Simulation summary

We ran DFT (r2SCAN) on SrZn(OH)4·H2O in P-1, #2 and found that its highest polar LO phonon frequency is 3800 cm^-1.

When Al on Mg's site in chalcopyrite MgSiP2 in I-42d is calculated with r2SCAN with HSE06 band edges (remark: further charges may be stable), the (+1/0) level relative to the valence band maximum is 1.95 eV and the (+1/0) level's depth below the conduction band minimum is 0.05 eV.

When SnO2 in I-42d, #122 is calculated with hybrid DFT (HSE06), the calculated band gap is 4.12 eV. Experiment gives SnO2 (phase not stated) a band gap of 3.6 eV (bulk, approximate).

We ran DFT (r2SCAN) on La6MgSn2S14 in P3 and found that its mean Bader charge on lanthanum atoms is 1.96 e, its mean Bader charge on magnesium atoms is 1.69 e, its mean Bader charge on tin atoms is 1.60 e and its mean Bader charge on sulfur atoms is -1.19 e.

When Mg vacancy in MgCd4S5 in I-4 (in the growth that favours it most) is calculated with r2SCAN+rVV10 with HSE06 band edges, the defect formation energy with EF halfway between the VBM and CBM is 2.21 eV.

We ran r2SCAN+rVV10 on Cs2Li12Te7 in P-3, #147 and found that its Vzz at the Cs nucleus is -2.14 ×10²¹ V/m², its asymmetry parameter of the electric field gradient at Cs is 0.00, its absolute value of eQV_zz/h at the cesium nucleus is 0.177 MHz and its highest nuclear quadrupole resonance frequency of cesium is 0.038 MHz.

When MgZrPd2Zn2 in P-3m1, #164 is calculated with DFT (r2SCAN), the mean atoms-in-molecules (AIM) basin volume for Mg is 5.8 Å³, the mean atoms-in-molecules (AIM) basin volume for Zr is 15.2 Å³, the mean atoms-in-molecules (AIM) basin volume for Pd is 23.3 Å³ and the mean atoms-in-molecules (AIM) basin volume for Zn is 15.9 Å³.

We ran PET-MAD-S 1.6 (machine-learned potential) on Nb7Mo in I4/mmm, #139 and found that its lowest q = 0 optical phonon frequency ν_opt (minus sign if imaginary) is 99.43 cm^-1.

When aluminum (111) in contact with gallium nitride (11−20) is calculated with r2SCAN+rVV10 (remark: this method failed its lab check), the interfacial work of separation is 1.90 J m-2, the work of adhesion Wad (at most 2γ_metal) is 1.90 J m-2 and the wetting angle θ is 32 degrees.

When NaInGeO4 in Pnma, #62 is calculated with hybrid DFT (HSE06), the ΔHf is -1.77 eV/atom.

We ran r2SCAN+U on GaTi3O6 in C2/m, #12 and found that its crystal density is 4.16 g/cm^3, its energy relative to competing phases is 36 meV atom⁻¹ and its total density of states (TDOS) at EF is 0.08 per eV per atom.

We ran r2SCAN+D4 on ordered AsTe0.5Se2.5 in Cmcm, #63 and found that its net spin moment is 0.00 μB/atom.

When Cu2ZnSiSe3S in Cm is calculated with DFT (r2SCAN), the RMS atomic displacement (S, a axis, 298 K) is 0.093 angstrom, the b-axis RMS displacement of S at 298 K is 0.098 angstrom and the r.m.s. amplitude of thermal vibration of S along the c-axis at T = 298 K is 0.089 angstrom.

When a V_Ga center in α-CuGaO2 (at the chemical potential limit most favorable to the defect) is calculated with r2SCAN with HSE06 band edges (remark: further charges may be stable), the defect formation energy of the -1 charge state for EF at the valence band edge is 5.21 eV, the defect formation energy of the -2 charge state for EF at the valence band edge is 5.66 eV and the defect formation energy of the -3 charge state for EF at the valence band edge is 6.46 eV.

When SrCaFe(PO4)2 in P-1 (at 300 K) is calculated with r2SCAN+U, the frequency at 50% cumulative lattice thermal conductivity for 100 nm grains is 59 cm^-1 and the frequency at 90% cumulative lattice thermal conductivity for 100 nm grains is 183 cm^-1.

We ran r2SCAN+U on LiAlVF6 in P-31c and found that its Curie-Weiss temperature θCW is -3.8 K.